Q: What does HSE06 with spin–orbit coupling give for monoclinic Cd₂HgTe₃ (No. 9)?
A: The Seebeck coefficient S of the undoped material in its most conductive direction at 600 K is -441 uV/K, the Seebeck coefficient S of the undoped material in its most conductive direction at 900 K is -287 uV/K, the thermoelectric power of the undoped crystal along its second-best conducting axis at 600 K is -438 uV/K, the thermoelectric power of the undoped crystal along its second-best conducting axis at 900 K is -284 uV/K, the intrinsic Seebeck coefficient along the least conductive principal axis at 600 K is -436 uV/K and the intrinsic Seebeck coefficient along the least conductive principal axis at 900 K is -283 uV/K.

Task: estimate the Boltzmann equation in r2SCAN+rVV10, with Se's mass set to 32.1 result for Hg2CdZnSe4 (P-42m) (temperature: 300, mass of: Se, mass: 32.1).
Answer: share of κ_lat due to interband phonon tunnelling at room temperature (r2SCAN, Boltzmann equation, mass substitution on one element) 14.34 %, Γ_4ph/Γ_total of heat-carrying phonons at room temperature (r2SCAN, BTE, mass of one element changed) 41.2 %, mean free path Λ50 at which the normalized cumulative κ_lat reaches 0.5 (r²SCAN BTE, one element's mass modified, T = 300 K) 5.8 nm, κph,a (300 K, r2SCAN BTE, modified mass for one atomic species) 0.93 W/m-K, phonon thermal conductivity along the b axis at room temperature from r²SCAN Boltzmann transport calculations with the mass of one atomic species modified 0.93 W/m-K and κph ∥ c (300 K, phonon BTE, DFT-r2SCAN, modified mass for one element) 0.57 W/m-K

Task: estimate the DFT-r2SCAN result for Nb5Sb4 (I4/m).
Answer: relative increase in electrical resistivity with temperature at room temperature 0.36 % per K, electrical resistivity at 77 K 8.2 uOhm cm, electrical resistivity ρ at room temperature of a 8 nm wire oriented along the most favourable of the three axes 61 uOhm cm, current-weighted average electron MFP ⟨ℓ⟩ at room temperature 5.1 nm, Drude relaxation time at room temperature 12 fs and κel at room temperature from the Wiedemann–Franz relation 14 W/m-K

Q: What does DFT-r2SCAN give for LaYSi (I4/mmm)?
A: The volume scaling exponent of the magnetic moment is 1.70 and the hydrostatic bulk modulus is 57.0 GPa.

Q: What does DFT-r2SCAN give for tetragonal Au₃PdLa₂Ge₄ (No. 115)?
A: The R(450 nm) is 50 %, the R(550 nm) is 53 %, the R(633 nm) is 53 % and the R(650 nm) is 53 %.

Task: estimate the DFT-HSE06 result for hexagonal CuSrSb (No. 194).
Answer: DOS within ~0.4 eV of EF 0.075 states/eV per atom

Task: estimate the DFT-r2SCAN result for Y2MnO2Se2 (P-4m2).
Answer: modulus of rigidity (G) 38.4 GPa, Young modulus 98.8 GPa, Poisson's ratio 0.29, mass per unit volume 5.27 g cm⁻³, hydrostatic bulk modulus 75.9 GPa and universal elastic anisotropy index 0.76

Task: estimate the DFT-r2SCAN result for La3Mg2Zn7 (R-3m).
Answer: K0 59 GPa

Task: estimate the r2SCAN+rVV10 result for the (011) surface of Bi4As3Se (Pm).
Answer: specific surface energy 0.43 J/m^2

Q: What does r2SCAN with HSE06 band edges give for ZrOs on SiGe(110) (remark: this method failed its lab check)?
A: The n-type SBH is 0.35 eV and the p-type SBH is 0.69 eV.

Q: What does r2SCAN with HSE06 band edges give for a P-on-Si substitution (PSi) in triclinic Ag₁₀Si₄O₁₃ (No. 2) (site 2i at 0.07 0.97 0.25, in equilibrium with the phases into which the crystal would decompose)?
A: The formation energy (charge +1, Fermi level at VBM) is -0.53 eV and the formation energy (charge 0, Fermi level at VBM) is 1.05 eV.

Task: estimate the r2SCAN+rVV10 result for vacancy-ordered double perovskite N₂H₈TeBr₆.
Answer: mean Bader basin volume V_Bader of N 16.5 Å3, mean Bader basin volume V_Bader of H 3.3 Å3, mean Bader basin volume V_Bader of Te 19.1 Å3 and mean Bader basin volume V_Bader of Br 37.0 Å3

Task: estimate the DFT-HSE06 result for rhombohedral WY₆O₁₂ (No. 148) (-3% biaxial strain in the (11-20) plane).
Answer: calculated E_gap 4.46 eV

Q: What does DFT-r2SCAN give for Ti3Ir2Cu (Cmmm)?
A: The L* (CIELAB colour) is 75, the CIELAB a* is 5, the b* value is 5 and the C* (CIELAB color) is 7.

Q: What does DFT-r2SCAN give for the (001) surface of Zn2SnGeAs4 (I-4) (ending in half a plane of As over ZnGe, from the bulk band edges)?
A: The surface ionisation energy is 5.17 eV.

Q: What does r2SCAN shifted to the HSE06 gap give for orthorhombic zinc metatitanate (ZnTiO₃) (No. 36)?
A: The energy at which direct absorption first reaches 1 per micrometre is 4.16 eV, the calculated absorption threshold measured from the band-gap energy is 0.09 eV, the energy at which direct absorption first reaches 10 per micrometre is 4.62 eV, the direct absorption coefficient at 589 nm is 0.00 per μm and the η_max of an ideal 0.5 μm thick solar cell (direct transitions only) is 0.0 %.

Q: What does DFT-PBEsol give for monoclinic Sn₂Ni₃Cu₃ (No. 6) (+2.4% biaxial strain in the (010) plane, other dimensions held)?
A: The DOS within ~0.2 eV of EF is 0.522 states/eV per atom, the strain energy is 14.85 meV atom⁻¹ and the mean biaxial stress (tension positive) is 7.281 GPa.

Task: estimate the DFT-r2SCAN result for RuB2-type osmium diboride.
Answer: R(450 nm) 46 %, R(550 nm) 56 %, R(633 nm) 52 % and R(650 nm) 51 %

Task: estimate the DFT-r2SCAN result for tetragonal YGeO (No. 129).
Answer: K0 94 GPa

Task: estimate the r2SCAN+rVV10 result for triclinic C₁₂H₁₈N₄O (No. 2).
Answer: EFG tensor eigenvalue Vzz for O 16.2 ×10²¹ V/m², electric field gradient asymmetry η at the oxygen nucleus 0.92, absolute value of the nuclear quadrupole coupling constant of oxygen 10.0 MHz and highest-frequency O NQR line 2.69 MHz

Task: estimate the DFT-r2SCAN result for CaZn4Al2 (I4/mmm).
Answer: electron occupation of the 3d subshell per zinc atom 10, zinc 3d band centre (filled states only, Fermi level at zero) -8.05 eV, electron occupation of the 3p subshell per aluminum atom 3.1 and aluminum 3p band centre (filled states only, Fermi level at zero) -4.21 eV

Q: What does DFT-r2SCAN give for tetragonal In₃ZnSr (No. 107)?
A: The abs. cross section per particle volume (small sphere in water, 400–700 nm) is 11 μm²/μm³ and the abs. cross section per particle volume (small sphere in water, 700–1350 nm) is 4.4 μm²/μm³.

Q: What does DFT-r2SCAN give for a (001)-oriented surface of monoclinic YCa₂SrS₄ (No. 10) (terminated by half a plane of SrCa over 2 S)?
A: The specific surface energy is 1.02 J/m^2.

Q: What does DFT-PBEsol give for a neutral O vacancy (VO) (site 2 of 5) in tetragonal Mn₂LaSr₂O₇ (No. 107) (48-atom cell, from the pure elements)?
A: The energy of formation is 3.67 eV.